[DFT-r2SCAN] Fe6NiIr (P4/mmm), 193Ir Mössbauer spectroscopy: δ(Ir) relative to metallic Ir = 0.90 mm/s
[DFT-r2SCAN] YbRuIrSi2 (I-4m2), 193Ir Mössbauer spectroscopy: δ(Ir) relative to metallic Ir = 0.15 mm/s
[DFT-r2SCAN] Ti2Mn2RhIrSi2 (P-4m2), 193Ir Mössbauer spectrum: δ(Ir) relative to metallic Ir = 0.56 mm/s
[DFT-r2SCAN] Ca2Ir2Si2C (C2/m), 193Ir Mössbauer spectroscopy: δ(Ir) relative to metallic Ir = 0.86 mm/s
[DFT-r2SCAN] Ba3Sr6Ir (Cmcm), 193Ir Mössbauer spectroscopy: δ(Ir) relative to metallic Ir = 2.87 mm/s